According to r2SCAN+rVV10, Ca2Pt2Ga (No. 15) has a ΔE_f of -1.03 eV/atom.
At the r2SCAN meta-GGA level, NiPt7Al4 (No. 6) shows a ΔE_f of -0.87 eV/atom.
At the r2SCAN meta-GGA level, TiMnH (No. 51) shows a ΔE_f of -0.24 eV/atom.
At the r2SCAN+U level, Li2MnAlO4 (No. 14) shows a ΔE_f of -2.55 eV/atom.